r²SCAN+rVV10 gives a (111̄) slab of BaSrPH (space group P2₁/c) a surface energy of 0.6 J/m2.
DFT (r2SCAN) predicts that a (101̄4) slab of Zr₂NiP₂ (space group P6₃/mmc) (top layer P, then Zr) has a surface energy of 1.8 J/m2.
DFT (r2SCAN) predicts that a (0001) slab of Zr₆MnRu₃Zn₂O₂ (space group R3̄m) has a surface energy of 1.9 J/m2.
r²SCAN+rVV10 predicts that a (111̄) slab of NaMg₂GaTe₄ (space group C2/m) has a surface energy of 0.3 J/m2.
DFT (r2SCAN) gives a (121) slab of SmAlO₃ perovskite a surface energy of 1.6 J/m2.
DFT (r2SCAN) predicts that a (112̄1) slab of hexagonal TaSi₂ has a surface energy of 2.1 J/m2.
r²SCAN+rVV10 gives the (103) surface of NiPdBe (space group P4/nmm) a surface energy of 2.3 J/m2.
DFT (r2SCAN) predicts that a (112̄0) slab of Lu₂O₂Se (space group P6₃/mmc) (3.7 Å thin film) has a surface energy of 1.0 J/m2.
DFT (r2SCAN) gives a (120) slab of MgGa₂SiN₄ (space group Pmn2₁) a surface energy of 1.9 J/m2.
EAM (force field) predicts that a (110) slab of TiAu₂Al (space group Fm3̄m) (4.5 Å thin film) has a surface energy of 1.0 J/m2.
DFT (r2SCAN) predicts that the (10-11) surface of Nb9Ge2Sb (space group P-3c1) has a surface energy of 2.2 J/m2.
DFT-PBEsol predicts that a (101) slab of Nb₄BSi (space group P4/mcc) (3.8 Å thin film) has a surface energy of 2.8 J/m2.
DFT (r2SCAN) predicts that a (112) slab of CuZn₇Sn₈As₁₆ (space group I4̄) has a surface energy of 0.7 J/m2.
DFT (r2SCAN) predicts that a (101) slab of LiPa₂TaO₈ (space group P4̄2m) has a surface energy of 0.9 J/m2.
DFT (r2SCAN) predicts that the (105) surface of Sr3Ni2H9 (space group I4/mmm) has a surface energy of 0.7 J/m2.
DFT-PBEsol gives the (100) surface of SrTcO3 (space group C2/m) (6.1 Å film) a surface energy of 0.5 J/m2.